monoclinic La8InGa2 (space group C2/m, monoclinic)
functional: DFT-r2SCAN
E_hull: 74 meV per atom
cohesive energy Ec: 3.94 eV atom⁻¹
Fermi-level density of states: 0.84 per eV per atom
Sommerfeld constant without mass enhancement: 21.8 mJ/(mol K²)
ρ_calc: 6.34 g/cc

orthorhombic YAg7Zn5 (space group Imm2, orthorhombic)
functional: DFT-r2SCAN
E_hull: 4 meV per atom
cohesive energy Ec: 2.59 eV atom⁻¹
Fermi-level density of states: 0.37 per eV per atom
Sommerfeld constant without mass enhancement: 11.3 mJ/(mol K²)
ρ_calc: 8.86 g/cc

orthorhombic Ti3NiN (space group Cmcm, orthorhombic)
functional: DFT-r2SCAN
E_hull: 4 meV per atom
cohesive energy Ec: 5.76 eV atom⁻¹
Fermi-level density of states: 0.57 per eV per atom
Sommerfeld constant without mass enhancement: 6.65 mJ/(mol K²)
ρ_calc: 5.67 g/cc

Ta3VC2As2 (space group P3m1)
functional: DFT-r2SCAN
E_hull: 25 meV per atom
cohesive energy Ec: 6.84 eV atom⁻¹
Fermi-level density of states: 0.37 per eV per atom
Sommerfeld constant without mass enhancement: 6.88 mJ/(mol K²)
ρ_calc: 11.7 g/cc
heat of formation with spin-orbit effects included: -0.643 eV atom⁻¹

monoclinic NiCoS4 (space group P21/c, monoclinic)
functional: DFT-r2SCAN
E_hull: 7 meV per atom
cohesive energy Ec: 3.97 eV atom⁻¹
Fermi-level density of states: 0.16 per eV per atom
Sommerfeld constant without mass enhancement: 2.28 mJ/(mol K²)
ρ_calc: 4.63 g/cc

TaNbNi (space group Fmmm)
functional: DFT-r2SCAN
E_hull: 0.0 meV per atom
cohesive energy Ec: 6.56 eV atom⁻¹
Fermi-level density of states: 1.03 per eV per atom
Sommerfeld constant without mass enhancement: 7.26 mJ/(mol K²)
ρ_calc: 11.86 g/cc
heat of formation with spin-orbit effects included: -0.215 eV atom⁻¹

Fe3Rh4Ge (space group P4/mmm)
functional: DFT-r2SCAN
E_hull: 20 meV per atom
cohesive energy Ec: 5.26 eV atom⁻¹
Fermi-level density of states: 0.37 per eV per atom
Sommerfeld constant without mass enhancement: 6.88 mJ/(mol K²)
ρ_calc: 10.15 g/cc

BaCa6 (space group C2/m)
functional: DFT-r2SCAN
E_hull: 16 meV per atom
cohesive energy Ec: 2.06 eV atom⁻¹
Fermi-level density of states: 0.98 per eV per atom
Sommerfeld constant without mass enhancement: 16.24 mJ/(mol K²)
ρ_calc: 1.95 g/cc